Computed values

211 MAX phase Ta2AlC, -2% biaxial strain parallel to (11-20); r2SCAN; out-of-plane strain normal to (11-20) 1.627 %